{"compound": "Ag6Se2ClF", "space_group": "R3", "method": "DFT-r2SCAN", "hole mass (in the ab plane) [m_e]": 2.0, "hole mass (along c) [m_e]": 2.5}
{"compound": "RuC2", "space_group": "Pmmn", "method": "DFT-HSE06", "calculated band gap [eV]": 0.00}
{"compound": "CoGe2", "space_group": "Cmce", "system": "+3% biaxial strain in the (100) plane", "method": "DFT-r2SCAN", "lowest optical phonon at the zone centre (negative if imaginary) [cm⁻¹]": 107.8}
{"compound": "LaPt₂Al₄Si", "space_group": "No. 129", "method": "DFT-r2SCAN", "interband ε2 (0.5 eV)": 80, "interband ε2 (0.75 eV)": 43, "interband ε2 (1 eV)": 28, "interband ε2 (1.25 eV)": 19, "interband ε2 (1.5 eV)": 10, "interband ε2 (2 eV)": 11}